DFT results

formula & space group & functional & remark & net moment [μB per formula unit] \\
\hline
Ca4Ti3O10 & Pbca & r2SCAN+U & - & 0.00 \\
InMnO3 & P6_3/mmc, No. 194 & HSE06 & not the ground state & 4.0 \\
Ni2AlSi3 & Pn-3m, No. 224 & r2SCAN & - & 0.00 \\
Ca5In2P6 & Pbam, No. 55 & r2SCAN & - & 0.00 \\
W6Fe7 & R-3m, No. 166 & r2SCAN & - & 0.00 \\
LaPd3Al2 & P6/mmm, No. 191 & r2SCAN & - & 0.00 \\
CoAgCu2 & P4/mmm, No. 123 & PBEsol & another spin order may be lower & 1.67 \\
tolbachite (copper(II) chloride) & - & PBE0 & in its own antiferromagnetic order & 0.00 \\
TlLaTe2 & R-3m, No. 166 & r2SCAN+rVV10 & - & 0.00 \\
BaSrZr2Nb2Ge2O2 & P4/nmm, No. 129 & r2SCAN & the magnetic order is undecided & 0.00 \\
GeWO5 & I-4, No. 82 & r2SCAN & - & 0.00 \\
VRh6Ge & P4/mmm, No. 123 & r2SCAN & - & 0.00 \\
Li3BiW4O16 & P2/c, No. 13 & r2SCAN+U & - & 0.00 \\
K7TaAs4 & Pmn21 & HSEsol & - & 0.00 \\
LiMnF3 & R32, No. 155 & r2SCAN & - & 0.00 \\
CoTeSe2 & C2/m, No. 12 & r2SCAN & - & 0.00 \\